First-principles data

| Compound | Space group | Method | Remark | Result |
|---|---|---|---|---|
| Hf₆CoBi₂ | P-62m | r²SCAN+rVV10 | - | volume of the unit cell 188.8 Å³; number of atoms in the cell 9 |
| monoclinic zirconium oxide | - | rigid-ion Morse (force field) | - | cell volume (12 atoms) 141.6 Å³ |
| TiMoN | P4/nmm | BEEF-vdW | - | unit-cell volume 72.04 Å³; number of atoms in the cell 6 |
| La9Ir2Sn3 | P-3m1 | DFT (PBEsol) | - | cell volume (Z = 1) 440.4 Å³ |
| calcite-type aluminum orthoborate | - | DFT (PBEsol) | - | conventional cell volume (hexagonal axes, Z = 6) 238.3 Å³ |
| ThZrN₂ | R-3m | r²SCAN+rVV10 | - | volume of the unit cell (hexagonal axes) 170.6 Å³; number of atoms in the cell 12 |
| Cr₄SnS₈ | F-43m | r2SCAN meta-GGA | - | cell volume (52 atoms) 1042 Å³ |
| CdZnSeS | R3m | r²SCAN+rVV10 | - | unit cell volume (hexagonal axes, 12 atoms) 283.4 Å³ |
| AuAlSnTe4 | I-4 | HSE06+D3 | - | cell volume 426.7 Å³; number of formula units Z 2 |
| GaAl2As2P | P3m1 | r2SCAN meta-GGA | - | unit-cell volume (Z = 1) 132.2 Å³ |
| SnSi3O8 | P3221 | r2SCAN meta-GGA | - | volume of the conventional unit cell 496.1 Å³; number of formula units Z 3 |
| Sc8Fe2In3Ga3 | I4/mmm | DFT (PBEsol) | - | cell volume 592.8 Å³; number of atoms in the cell 32; volume per atom 18.53 Å³ |
| Ag3AuO2 | R-3m | MS1 | - | conventional cell volume (hexagonal axes) 322.6 Å³; number of formula units Z 3; volume per atom 17.92 Å³ |
| La3YO6 | R-3 | r2SCAN meta-GGA | - | unit cell volume (hexagonal axes) 1049 Å³; number of formula units Z 6; volume per atom 17.49 Å³ |
| PbMgSb4O12 | P-31m | SevenNet-l3i5 (machine-learned potential) | - | volume of the conventional unit cell 246.3 Å³; number of formula units Z 1; volume per atom 13.68 Å³ |
| cadmium hexafluorozirconate | R-3 | r2SCAN meta-GGA | - | volume of the unit cell (hexagonal axes) 408.3 Å³; number of atoms in the cell 24 |
| UZrTe8 | P4/mcc | r2SCAN meta-GGA | - | unit cell volume (Z = 2) 689.2 Å³ |
| Sr2Ag2Al | Immm | MS-B86bl | - | volume of the conventional unit cell (10 atoms) 279.2 Å³ |
| Ga₂B | P-3m1 | r2SCAN meta-GGA | - | unit cell volume 83.28 Å³; number of atoms in the cell 6 |
| CoPdP | P4/nmm | MACE-MPA-0 (machine-learned potential) | - | volume of the conventional unit cell 76.00 Å³; number of atoms in the cell 6 |
| BaCaSn₂Te₄ | P2/m | mBEEF | - | volume of the conventional unit cell 286.5 Å³; number of atoms in the cell 8 |
| Cs₃LaTb₂Te₆ | C2/m | r²SCAN+rVV10 | - | cell volume (24 atoms) 966.2 Å³ |
| bismuthinite (Bi2S3) | Pnma | DFT (PBEsol) | - | unit cell volume (Z = 4) 485.2 Å³; volume per atom 24.26 Å³ |
| CaSn2 | P21/m | BEEF-vdW | - | unit cell volume (Z = 2) 173.9 Å³ |
| Fr₂CuBr₅ | P4/mmm | mBEEF | - | volume of the unit cell 331.5 Å³; number of formula units Z 1 |
| ScZrTiNbC₄ | Imma | DFT (PBEsol) | - | unit cell volume 364.5 Å³; number of atoms in the cell 32 |
| RbFeIrAs2 | I-4m2 | optB88-vdW | doubtful | volume of the unit cell (10 atoms) 219.9 Å³ |
| Sr₄TiRuO₈ | Cmmm | DFT (PBEsol) | - | conventional cell volume (Z = 2) 375.7 Å³ |
| Cs3Na3Sb2 | P3m1 | DFT (PBEsol) | - | volume of the unit cell 332.8 Å³; number of atoms in the cell 8 |
| germanium | - | BLYP | - | conventional cell volume (8 atoms) 203.7 Å³; volume per atom 25.46 Å³ |
| magnesia | Cm | SevenNet-0 (machine-learned potential) | - | cell volume V 196.7 Å³; number of formula units Z 8; volume per atom 12.30 Å³ |
| CdZn₃Se₃Te | Pmm2 | DFT (PBE) | - | conventional cell volume 212.2 Å³; number of formula units Z 1 |